Simulation summary

## Ti13Bi3 (Amm2)
r2SCAN results
E_hull: 53 meV/atom
cohesive energy: 4.32 eV atom⁻¹
total DOS at the Fermi energy: 0.57 per eV per atom
band value of the electronic specific heat coefficient: 21.4 mJ/(mol K²)
theoretical density: 6.86 g cm⁻³
formation energy with SOC: -0.068 eV atom⁻¹

## Ta7V6 (R-3m)
r2SCAN results
E_hull: 38 meV/atom
cohesive energy: 6.50 eV atom⁻¹
total DOS at the Fermi energy: 1.09 per eV per atom
band value of the electronic specific heat coefficient: 33.3 mJ/(mol K²)
theoretical density: 12.56 g cm⁻³
formation energy with SOC: -0.068 eV atom⁻¹

## Cs2AgAuCl6 (Fm-3m)
r²SCAN+rVV10 results
E_hull: 32 meV/atom
cohesive energy: 2.99 eV atom⁻¹
total DOS at the Fermi energy: 0.23 per eV per atom
band value of the electronic specific heat coefficient: 5.4 mJ/(mol K²)
theoretical density: 4.88 g cm⁻³
formation energy with SOC: -1.352 eV atom⁻¹

## Pa2NiBi4 (P-4m2)
r²SCAN+rVV10 results
E_hull: 0.0 meV/atom
cohesive energy: 4.46 eV atom⁻¹
total DOS at the Fermi energy: 0.95 per eV per atom
band value of the electronic specific heat coefficient: 15.61 mJ/(mol K²)
theoretical density: 12.23 g cm⁻³
formation energy with SOC: -0.340 eV atom⁻¹

## La2FeCuN (P4/mmm)
r2SCAN results
E_hull: 99 meV/atom
cohesive energy: 4.83 eV atom⁻¹
total DOS at the Fermi energy: 0.68 per eV per atom
band value of the electronic specific heat coefficient: 8.05 mJ/(mol K²)
theoretical density: 6.77 g cm⁻³

## La2Zn17 (R-3m)
r2SCAN results
E_hull: 0.0 meV/atom
cohesive energy: 2.03 eV atom⁻¹
total DOS at the Fermi energy: 0.21 per eV per atom
band value of the electronic specific heat coefficient: 9.5 mJ/(mol K²)
theoretical density: 7.46 g cm⁻³

## ZnIn2Ga (R3m)
r2SCAN results
E_hull: 77 meV/atom
cohesive energy: 2.21 eV atom⁻¹
total DOS at the Fermi energy: 0.36 per eV per atom
band value of the electronic specific heat coefficient: 3.40 mJ/(mol K²)
theoretical density: 6.70 g cm⁻³

## TiTa3S6 (P6322)
r2SCAN results
E_hull: 0.0 meV/atom
cohesive energy: 6.04 eV atom⁻¹
total DOS at the Fermi energy: 0.08 per eV per atom
band value of the electronic specific heat coefficient: 1.9 mJ/(mol K²)
theoretical density: 7.20 g cm⁻³
formation energy with SOC: -1.402 eV atom⁻¹

## Ru4IrGa5 (P4/mmm)
r2SCAN results
E_hull: 14 meV/atom
cohesive energy: 5.02 eV atom⁻¹
total DOS at the Fermi energy: 0.69 per eV per atom
band value of the electronic specific heat coefficient: 16.3 mJ/(mol K²)
theoretical density: 11.6 g cm⁻³
formation energy with SOC: -0.360 eV atom⁻¹

## Ag7Zn2InSb2 (Cmmm)
r2SCAN results
E_hull: 119 meV/atom
cohesive energy: 2.49 eV atom⁻¹
total DOS at the Fermi energy: 0.26 per eV per atom
band value of the electronic specific heat coefficient: 7.4 mJ/(mol K²)
theoretical density: 8.97 g cm⁻³
formation energy with SOC: 0.052 eV atom⁻¹

## FeGa (R-3m)
r2SCAN results
E_hull: 11 meV/atom
cohesive energy: 3.86 eV atom⁻¹
total DOS at the Fermi energy: 0.48 per eV per atom
band value of the electronic specific heat coefficient: 2.28 mJ/(mol K²)
theoretical density: 7.85 g cm⁻³

## CaNi2P2 (P4/nmm)
r2SCAN results
E_hull: 53 meV/atom
cohesive energy: 4.51 eV atom⁻¹
total DOS at the Fermi energy: 0.59 per eV per atom
band value of the electronic specific heat coefficient: 6.90 mJ/(mol K²)
theoretical density: 5.09 g cm⁻³

## TiNbCrMn (F-43m)
r2SCAN results
E_hull: 100 meV/atom
cohesive energy: 4.42 eV atom⁻¹
total DOS at the Fermi energy: 0.94 per eV per atom
band value of the electronic specific heat coefficient: 8.84 mJ/(mol K²)
theoretical density: 7.19 g cm⁻³

## Cs2Po2Se3 (C2/m)
r²SCAN+rVV10 results
E_hull: 29 meV/atom
cohesive energy: 2.80 eV atom⁻¹
total DOS at the Fermi energy: 0.09 per eV per atom
band value of the electronic specific heat coefficient: 1.40 mJ/(mol K²)
theoretical density: 5.72 g cm⁻³
formation energy with SOC: -0.728 eV atom⁻¹

## Sc2Ag2In (P4/mbm)
r2SCAN results
E_hull: 49 meV/atom
cohesive energy: 3.59 eV atom⁻¹
total DOS at the Fermi energy: 0.63 per eV per atom
band value of the electronic specific heat coefficient: 7.45 mJ/(mol K²)
theoretical density: 6.79 g cm⁻³

## La2Rh2Ir3B4 (Fmmm)
r2SCAN results
E_hull: 0.0 meV/atom
cohesive energy: 6.71 eV atom⁻¹
total DOS at the Fermi energy: 0.33 per eV per atom
band value of the electronic specific heat coefficient: 8.5 mJ/(mol K²)
theoretical density: 11.58 g cm⁻³
formation energy with SOC: -0.808 eV atom⁻¹

## Ta2RhC (R-3m)
r2SCAN results
E_hull: 114 meV/atom
cohesive energy: 7.82 eV atom⁻¹
total DOS at the Fermi energy: 0.43 per eV per atom
band value of the electronic specific heat coefficient: 4.08 mJ/(mol K²)
theoretical density: 14.33 g cm⁻³
formation energy with SOC: -0.580 eV atom⁻¹

## Ca2Ag3ZnGa4 (P-4m2)
r2SCAN results
E_hull: 73 meV/atom
cohesive energy: 2.86 eV atom⁻¹
total DOS at the Fermi energy: 0.42 per eV per atom
band value of the electronic specific heat coefficient: 9.9 mJ/(mol K²)
theoretical density: 6.16 g cm⁻³

## Fe4CoIr (C2/m)
r2SCAN results
E_hull: 13 meV/atom
cohesive energy: 5.25 eV atom⁻¹
total DOS at the Fermi energy: 0.46 per eV per atom
band value of the electronic specific heat coefficient: 6.54 mJ/(mol K²)
theoretical density: 10.67 g cm⁻³
formation energy with SOC: -0.168 eV atom⁻¹

## LaRu2Ga3 (Cmcm)
r2SCAN results
E_hull: 0.0 meV/atom
cohesive energy: 4.71 eV atom⁻¹
total DOS at the Fermi energy: 0.54 per eV per atom
band value of the electronic specific heat coefficient: 7.56 mJ/(mol K²)
theoretical density: 8.32 g cm⁻³

## La2Pd3Ag6 (P-62m)
r2SCAN results
E_hull: 82 meV/atom
cohesive energy: 3.73 eV atom⁻¹
total DOS at the Fermi energy: 0.38 per eV per atom
band value of the electronic specific heat coefficient: 9.8 mJ/(mol K²)
theoretical density: 8.93 g cm⁻³

## Pd3Pt4Al (I4/mmm)
r2SCAN results
E_hull: 4 meV/atom
cohesive energy: 5.21 eV atom⁻¹
total DOS at the Fermi energy: 1.06 per eV per atom
band value of the electronic specific heat coefficient: 20.00 mJ/(mol K²)
theoretical density: 15.76 g cm⁻³
formation energy with SOC: -0.371 eV atom⁻¹

## Sc4NbCo5 (P4/mmm)
r2SCAN results
E_hull: 17 meV/atom
cohesive energy: 4.89 eV atom⁻¹
total DOS at the Fermi energy: 0.46 per eV per atom
band value of the electronic specific heat coefficient: 10.8 mJ/(mol K²)
theoretical density: 6.11 g cm⁻³

## Ti3Fe4Ge4 (Immm)
r2SCAN results
E_hull: 101 meV/atom
cohesive energy: 4.71 eV atom⁻¹
total DOS at the Fermi energy: 0.53 per eV per atom
band value of the electronic specific heat coefficient: 13.8 mJ/(mol K²)
theoretical density: 6.90 g cm⁻³